Simulation summary

Ni3B2 [Imma]
functional: r2SCAN meta-GGA
cell volume V (Z = 4): 185.1 Å³

tetragonal Hg2PdHf [P4/mmm, #123]
functional: PET-OMat-S (machine-learned potential)
volume of the conventional unit cell: 79.67 Å³
number of formula units Z: 1

hexagonal dihafnium sulfide [P63/mmc, #194]
functional: DFT (PBE)
volume of the unit cell (Z = 2): 117.3 Å³

orthorhombic AlSBr [Pmmn, #59]
functional: rev-vdW-DF2
volume of the unit cell: 154.3 Å³
number of atoms in the cell: 6
volume per atom: 25.71 Å³

orthorhombic Sr2Si5N8 [Pmn21, #31]
functional: vdW-DF-cx
conventional cell volume: 365.4 Å³
number of formula units Z: 2
volume per atom: 12.18 Å³

tetragonal IrCa2H5 [I4mm, #107]
functional: HSE12s
unit cell volume: 188.5 Å³
number of atoms in the cell: 16

L12 Rh3Nb
functional: DFT (PBEsol)
cell volume V (4 atoms): 56.81 Å³

monoclinic magnesium cobalt pyrophosphate [C2, #5]
functional: r2SCAN+U
volume of the unit cell (Z = 2): 236.3 Å³
volume per atom: 10.74 Å³

tetragonal AgPd3Fe2 [P4/mmm, #123]
functional: r2SCAN meta-GGA
conventional cell volume (6 atoms): 87.04 Å³

monoclinic ScSr2SbO6 [C2/m, #12]
functional: DFT (PBEsol)
unit cell volume: 258.4 Å³
number of atoms in the cell: 20

orthorhombic Cu5Ag [Amm2, #38]
functional: r2SCAN meta-GGA
unit-cell volume: 150.1 Å³
number of formula units Z: 2

NaCl-type mercury oxide
functional: DFT-LDA
volume of the conventional unit cell: 109.4 Å³
number of formula units Z: 4